r²SCAN gives La12Ga5Al [#71] a ⟨μ_spin(Al)⟩ within atomic spheres of 0.05 Bohr magnetons.
r²SCAN predicts that Ti5MnRu4 [P4/mmm] has a ⟨μ_spin(Mn)⟩ within atomic spheres of 1.45 Bohr magnetons.